{"compound": "Mo4S3Se4Te", "space_group": "P3m1", "method": "rev-vdW-DF2", "unit cell volume [Å³]": 240.1, "number of formula units Z": 1}